First-principles data

Crystal; Symmetry; Method; Result
Br9 Mo2 Rb3; P6₃/mmc, no. 194; r2SCAN+U+rVV10; "unit-cell volume 894.3 Å³; number of atoms in the cell 28; volume per atom 31.94 Å³"
Yb2Ti2O7; Fd-3m; r2SCAN+D3; "cell volume 996.2 Å³; number of formula units Z 8; volume per atom 11.32 Å³"